At the DFT (r2SCAN) level, the 119Sn Mössbauer spectrum of Ca3PdIn3Sn2 (P-62m, No. 189) shows a Sn isomer shift relative to CaSnO3 or SnO2 of 1.96 mm/s, a quadrupole splitting (QS) at the Sn site of 1.84 mm/s, a principal component of the electric field gradient at the tin site of -22.2 ×10²¹ V/m² and an electric field gradient asymmetry η at the tin nucleus of 0.00.

According to DFT (r2SCAN), LiRhPdZn (F-43m, No. 216) has a softest optical mode frequency at q = 0 (negative if unstable) of 158.6 1/cm.

At the GW (G0W0 from r2SCAN) level, ordered Mg0.6Hg0.4Se (R3m, No. 160) shows a calculated direct band gap of 1.375 eV.

According to HSEsol, ordered Sn0.25Si0.25Ge0.5 (Pmm2, No. 25) (at p = 1.5 GPa) has a calculated direct band gap of 0.616 eV.

At the SevenNet-0 (machine-learned potential) level, LiAuP2 (C2/m, No. 12) shows a softest optical mode frequency at q = 0 (negative if unstable) of 80.28 1/cm.

In the lab, the interface of CaF2 with CdF2 shows a conduction band offset of 2.9 eV (CaF2's edge is the higher, film, on Si(111), XPS). According to r2SCAN+rVV10 with HSE06 band edges, a Fm-3m CaF2(111)/Fm-3m CdF2(111) stack has a VBM of the film relative to the substrate of -0.465 eV and a CBM of the film relative to the substrate of 3.80 eV.

According to a thermal average over PBEsol's bands (fitted to HSE06's), SiS2 (P42/nmc, No. 137) has a HSE06 hole conductivity mass m*_cond of 0.950 m_e.

At the DFT (r2SCAN) level, Ni5GaSe8 (F-43m) shows a mean Bader charge on nickel atoms of 0.59 e, a mean Bader charge on gallium atoms of 1.02 e and a mean Bader charge on selenium atoms of -0.49 e.

At the hybrid DFT (HSE06) level, CaPuGe2O7 (C2, No. 5) shows a calculated Eg^dir of 3.46 eV.

According to r2SCAN+rVV10 with HSE06 band edges, a hydrogen interstitial defect (H_i) in ZrMo2O8 (C2/m, No. 12) (remark: further charges may be stable) has a zero-phonon line energy E_ZPL for capture of a hole by the defect with charge 0 of 3.13 eV, a relaxation energy E_rel (hole capture, initial charge 0) of 1.04 eV, a mean phonon energy ħω for hole capture at q = 0 of 88 meV, a lower bound on the electron–phonon coupling strength (Huang–Rhys S) for hole capture at defect charge 0 of 11.9, a ΔEb (classical, nonradiative hole capture, q = 0) of 1.05 eV and a PL peak position for radiative hole capture by the 0 charge state of 2.09 eV.

At the r2SCAN+U level, Na4MnO4 (P-1, No. 2) shows a magnetic moment of 0.33 μB/atom.

At the DFT (r2SCAN) level, Sc6NbIn5 (Cmmm) shows a bulk modulus B of 79 GPa.

According to DFT (r2SCAN), ordered Cd0.25Zn0.75O (I-42m, No. 121) has a D_calc of 6.05 g/cm^3, an energy above the lowest-energy combination of other phases of 42 meV atom⁻¹ and a cohesive energy (E_coh) of 3.61 eV/atom.

According to DFT (r2SCAN), Ba5Y8Zn4O21 (I4/m, No. 87) has an electron DOS mass mde of 3.5 m_e, an electron effective density of states (Nc) at 300 K of 1.6e+20 cm⁻³, a CB1–CB2 separation of 0.33 eV, a hole effective mass of 1.6 m_e, a valence band DOS mass of 2.5 m_e and a VB effective density of states at 300 K of 9.9e+19 cm⁻³.

According to DFT (r2SCAN), Rb2Sn2O3 (R-3m, No. 166) has an effective LO phonon energy ħω_LO of 39 meV.

According to HSE06+SOC, CdI2-type SnSe2 has an undoped a-axis Seebeck coefficient at 600 K of -562 μV/K, an undoped a-axis Seebeck coefficient at 900 K of -430 μV/K, a thermopower S (undoped, c direction, 600 K) of -158 μV/K and a thermopower S (undoped, c direction, 900 K) of -118 μV/K.

According to DFT (r2SCAN), germanium-site gallium next to germanium-site aluminum (GaGe–AlGe) in tetragonal GeO2 has an association energy for (Al_Ge–Ga_Ge)′′ from Al_Ge′ + Ga_Ge′ (isolated defects minus complex) of -0.36 eV.

According to DFT (r2SCAN), AuZnIn2 (Amm2, No. 38) (remark: metallic, and in good metals electrons carry most of the heat) has a ratio of bulk modulus to shear modulus of 3.03, a longitudinal elastic wave velocity (vl) of 3.15 km s⁻¹, a shear wave velocity of 1.51 km s⁻¹, a Debye sound velocity vD of 1.69 km s⁻¹, a Debye temperature TD of 183 K and a κ_min of 0.45 W/(m K).

At the DFT (r2SCAN) level, YIrBN (P4/nmm) shows a modulus of rigidity of 109 GPa, an E of 281 GPa, a Poisson's coefficient ν of 0.29, a D_calc of 9.82 g/cm^3, an inverse volume compressibility of 219 GPa and an A^U of 0.19.

At the r2SCAN+rVV10 level, Sb4As3 (R-3m) shows a N(EF) of 0.11 per eV per atom.

At the DFT (r2SCAN) level, BaScO3 (Pm-3m, No. 221) shows a bulk modulus B of 127 GPa.

At the DFT (r2SCAN) level, ThCr2Si2-type LaNi2As2 shows a lanthanum 5d occupation number per atom of 2.3, a lanthanum 4f occupation number per atom of 0.2, an occupied La 4f band centre relative to EF of -2.03 eV, a nickel 3d occupation number per atom of 8.9, an occupied Ni 3d band centre relative to EF of -2.03 eV and an arsenic 4s occupation number per atom of 1.6.

At the r2SCAN+U level, Al2PuAmO6 (I-42m, No. 121) shows a mean Bader charge on aluminum atoms of 2.60 e, a mean Bader charge on plutonium atoms of 2.14 e, a mean Bader charge on americium atoms of 2.05 e and a mean Bader charge on oxygen atoms of -1.56 e.

At the DFT (r2SCAN) level, K2CuCr2O8·2H2O (P-1, No. 2) shows a volume of 12.1 Å^3/atom.

At the DFT (PBEsol) level, La4Zr (R-3m, No. 166) (at p = 2 GPa) shows a softest optical mode frequency at q = 0 (negative if unstable) of 27.32 1/cm.

According to DFT (r2SCAN), CsC9 (P6/mmm, No. 191) has a magnetic moment of 0.00 μB/atom.

At the DFT (r2SCAN) level, Zr4MnBi (Pnma, No. 62) shows a calculated energy gap of 0.00 eV.

At the r2SCAN+D4 level, hexagonal HgO shows a modulus of rigidity of 15 GPa and an E of 41 GPa.

At the r2SCAN+U level, Cs3MoF8 (I-42m, No. 121) shows a calculated Eg^dir of 3.28 eV.

At the DFT (r2SCAN) level, Ca6TaO8 (Fm-3m, No. 225) shows a modulus of rigidity of 72.6 GPa, an E of 179 GPa, a Poisson's coefficient ν of 0.23, a D_calc of 4.28 g/cm^3, an inverse volume compressibility of 110 GPa and an A^U of 0.01.

According to hybrid DFT (HSE06), a fluorine interstitial defect next to hafnium-site strontium (F_i–Sr_Hf) in monoclinic HfO2 (remark: Sr_Hf–F_i(-1) can rearrange into a lower defect; the host may rearrange around Sr_Hf–F_i(-1); Sr_Hf–F_i can rearrange into a lower defect) has a spin magnetic moment in the -1 charge state of 0 Bohr magnetons.

At the DFT (PBEsol) level, Pt6CoSi7 (P4/mmm, No. 123) shows a D_calc of 12.43 g/cm^3, a mean nearest-neighbor separation of 2.583 angstrom, an a-axis length of 2.953 angstrom, a cell parameter along the c axis of 21.85 angstrom and a mean first-shell distance at the Pt site of 2.707 angstrom.